Computed values

BaLaCuFeO5 (P4mm) | r2SCAN+U | volume of the unit cell (Z = 1) 122.0 Å³
GaCrS2Br2 (Pmm2) | rev-vdW-DF2 | volume of the unit cell (6 atoms) 136.3 Å³
Ba8Ru7O24 (P3m1) | DFT (r2SCAN) | volume of the unit cell (Z = 1) 532.4 Å³
NH4GaBP2O8(OH) (P21/c) | DFT (r2SCAN) | volume of the unit cell 725.8 Å³ | number of formula units Z 4